DFT results

At the r²SCAN level, tetragonal Ti8Ta (space group I4/mmm) shows a volume of the conventional unit cell (Z = 2) of 313.9 Å³.
According to r²SCAN, monoclinic Ga12P10Se2S (space group P21) has a volume of the conventional unit cell of 1052 Å³ and a number of formula units Z of 2.
According to r²SCAN, tetragonal Nb8V (space group I4/mmm) has a volume of the conventional unit cell (Z = 2) of 317.5 Å³.
At the r²SCAN level, monoclinic ordered Ge0.2Si0.8C (space group P21) shows a volume of the unit cell of 212.8 Å³ and a number of atoms in the cell of 20.
According to r²SCAN, tetragonal TlGa2F7 (space group I4/mmm) has a unit cell volume of 246.8 Å³ and a number of formula units Z of 2.
According to GGA-PBEsol, monoclinic CaZrCd4Sb4 (space group P2/m) has a unit cell volume of 263.7 Å³ and a number of atoms in the cell of 10.
According to GGA-PBEsol, tetragonal ordered GaP0.4As0.6 (space group I-4m2) has a unit cell volume (20 atoms) of 432.0 Å³.
According to r²SCAN, PbGeSiO6 (space group P2) has a unit cell volume (9 atoms) of 158.0 Å³ and a volume per atom of 17.55 Å³.
At the GGA-PBEsol level, trigonal Cs2Li4WO6 (space group P-3m1) shows a unit cell volume (Z = 1) of 169.6 Å³.
At the PET-OMAD-S (machine-learned potential) level, cubic PdAg (space group Pm-3m) shows a unit cell volume of 31.22 Å³ and a number of formula units Z of 1.
At the HSEsol level, Be8Si8BiSb15 (space group C2) shows a cell volume (64 atoms) of 1535 Å³.
According to SevenNet-l3i5+D3(BJ) (machine-learned potential), monoclinic YSbS4 (space group P2/m) has a unit-cell volume (6 atoms) of 135.6 Å³.